- hawleyite (CdS): DFT (PBE) hole conductivity effective mass (directional harmonic mean) 0.288 mₑ [observed: CdS (P63mc): hole mass = 0.8 m_e (density-of-states)]
- NaNCO (R3m), +1.5% biaxial strain in the (0001) plane: DFT (PBEsol) hole conductivity effective mass (directional harmonic mean) 2.508 mₑ, strain energy per atom 0.461 meV atom⁻¹, average in-plane stress (tensile positive) 0.548 GPa
- GeSi3 (R3m): DFT (PBEsol) hole conductivity effective mass (directional harmonic mean) 0.184 mₑ, Voigt–Reuss–Hill shear modulus 59.51 GPa, VRH-averaged elastic modulus E 145.5 GPa, elastic modulus C11 174.6 GPa, elastic modulus C12 48.72 GPa
- HfZrCl8 (P-1), (2,2) superlattice: vdW-DF-cx (remark: doubtful) hole conductivity effective mass (directional harmonic mean) 1.991 mₑ